Calculated properties

Crystal	Symmetry	Functional	Remark	Result
Ba1 La2 S1 Se4 Zn1	I4/mcm	r2SCAN+rVV10	-	unit cell volume 950.0 Å³; number of formula units Z 4; volume per atom 26.39 Å³
Sn7Ge3PbSi	P3m1	optPBE-vdW	-	unit cell volume 393.6 Å³; number of formula units Z 1; volume per atom 32.80 Å³
Cd1 Pb1 S1 Se1	P6<sub>3</sub>mc	DFT (PBEsol)	-	unit cell volume (Z = 2) 250.3 Å³; volume per atom 31.28 Å³
Ca3Cu6As3SbP2	P31m	DFT (PBEsol)	-	unit cell volume 278.9 Å³; number of atoms in the cell 15
Ge1 Si9	I-4	PET-OMAD-S (machine-learned potential)	-	unit cell volume 405.3 Å³; number of atoms in the cell 20
α-MoSi<sub>2</sub>	I4/mmm	revPBE	-	unit cell volume 82.26 Å³; number of atoms in the cell 6
ZrTiO4	P-4m2	PET-MAD-S 1.6 (machine-learned potential)	-	unit cell volume 63.68 Å³; number of atoms in the cell 6
Al3 Cu1 Ti2	P6<sub>3</sub>/mmc	HSE06 hybrid DFT	doubtful	unit cell volume (Z = 2) 181.8 Å³
Au7 Sn1	Fm-3m	r2SCAN meta-GGA	-	unit cell volume (Z = 4) 581.9 Å³
PtSbS	P213	r2SCAN meta-GGA	-	unit cell volume 243.6 Å³; number of atoms in the cell 12; volume per atom 20.30 Å³
MgSn2Bi	P21/m	r2SCAN+rVV10	-	unit cell volume 217.2 Å³; number of formula units Z 2; volume per atom 27.15 Å³
RuCo2Ni2Si10	I4mm	PET-MAD-S 1.6 (machine-learned potential)	-	unit cell volume (30 atoms) 394.6 Å³